Calculated properties

r²SCAN run on tetragonal Y₂MgIr₃Si₄ in P-4m2 finished: energy above hull = 72 meV/atom, cohesive energy = 5.94 eV/atom, states at Fermi level = 0.41 per eV per atom, unenhanced Sommerfeld coefficient = 9.7 mJ/(mol K²), density = 8.60 g/cm³, formation energy with spin-orbit coupling = -0.940 eV/atom
r²SCAN run on hexagonal Sc₁₀Ga₃Ge₃ in P-62m finished: energy above hull = 0.0 meV/atom, cohesive energy = 4.54 eV/atom, states at Fermi level = 0.48 per eV per atom, unenhanced Sommerfeld coefficient = 18.1 mJ/(mol K²), density = 4.42 g/cm³
PBEsol+DMFT run on trigonal CoAu₂In₂ in P3m1 finished: electronic heat capacity coefficient γ = 16.340 mJ/(mol K²)
PBEsol+DMFT run on cubic MgZrPd₂(110) slab in Fm-3m, d_slab = 4.6 Å finished: electronic heat capacity coefficient γ = 6.028 mJ/(mol K²)
r²SCAN run on monoclinic UNp₂Pu₃N₆ in C2/m finished: energy above hull = 0.0 meV/atom, cohesive energy = 5.98 eV/atom, states at Fermi level = 0.63 per eV per atom, unenhanced Sommerfeld coefficient = 17.8 mJ/(mol K²), density = 13.97 g/cm³, formation energy with spin-orbit coupling = -1.613 eV/atom
PBEsol+DMFT run on tetragonal Ni₃Zn in P4/mmm finished: electronic heat capacity coefficient γ = 29.840 mJ/(mol K²)
r²SCAN run on tetragonal Mg₇Zn in I4/mmm finished: energy above hull = 43 meV/atom, cohesive energy = 1.67 eV/atom, states at Fermi level = 0.38 per eV per atom, unenhanced Sommerfeld coefficient = 7.12 mJ/(mol K²), density = 2.30 g/cm³
GGA-PBEsol run on half-Heusler TiPtSn finished: mean linear thermal expansion coefficient at 300 K = 7.234 10⁻⁶/K, mean Grüneisen parameter at 300 K = 1.649, heat capacity at constant pressure at 300 K = 71.10 J/(mol K), entropy at 298.15 K = 99.12 J/(mol K)
r²SCAN run on NiAl₃ in which iron replaces 2 of 8 nickel atoms finished: volume change on forming from the elements = -2.33 %, heat of formation = -0.347 eV/atom, energy above competing phases = 0.012 eV/atom
r²SCAN run on monoclinic YCu₂Sn₂ in P2₁/m finished: energy above hull = 41 meV/atom, cohesive energy = 4.06 eV/atom, states at Fermi level = 0.29 per eV per atom, unenhanced Sommerfeld coefficient = 3.40 mJ/(mol K²), density = 7.45 g/cm³, formation energy with spin-orbit coupling = -0.374 eV/atom
r²SCAN run on monoclinic Fe₂Rh₄Ir₃ in C2/m finished: energy above hull = 20 meV/atom, cohesive energy = 5.93 eV/atom, states at Fermi level = 0.81 per eV per atom, unenhanced Sommerfeld coefficient = 17.19 mJ/(mol K²), density = 14.92 g/cm³, formation energy with spin-orbit coupling = -0.106 eV/atom
r2SCAN+rVV10 run on monoclinic La₄BiAsTe₂ in P2/m finished: energy above hull = 20 meV/atom, cohesive energy = 5.17 eV/atom, states at Fermi level = 0.47 per eV per atom, unenhanced Sommerfeld coefficient = 8.80 mJ/(mol K²), density = 6.81 g/cm³, formation energy with spin-orbit coupling = -1.726 eV/atom
PBEsol+DMFT run on orthorhombic Pd₄Ag(001) slab in Immm, d_slab = 6.9 Å finished: electronic heat capacity coefficient γ = 25.740 mJ/(mol K²)
PBEsol+DMFT run on tetragonal rutile vanadium dioxide (VO2), under 2.5 GPa finished: electronic heat capacity coefficient γ = 19.416 mJ/(mol K²)
r²SCAN run on orthorhombic Sr₃Pd₂Al₂ in Pbcm finished: energy above hull = 31 meV/atom, cohesive energy = 3.52 eV/atom, states at Fermi level = 0.60 per eV per atom, unenhanced Sommerfeld coefficient = 9.87 mJ/(mol K²), density = 4.74 g/cm³
r²SCAN run on orthorhombic Sc₂CoSi in Amm2 finished: energy above hull = 110 meV/atom, cohesive energy = 4.90 eV/atom, states at Fermi level = 0.59 per eV per atom, unenhanced Sommerfeld coefficient = 5.56 mJ/(mol K²), density = 4.22 g/cm³